Calculated properties

Task: estimate the r²SCAN+rVV10 result for a film of bcc W(111) on trigonal ZrSe<sub>2</sub>(0001) (remark: this method failed a lab check: work of separation).
Answer: work of separation 1.66 J/m²

Task: estimate the r²SCAN+rVV10 result for a film of bcc Ta(100) on tetragonal CaMoO<sub>4</sub>(001) (remark: this method failed a lab check: work of separation).
Answer: work of separation 2.48 J/m²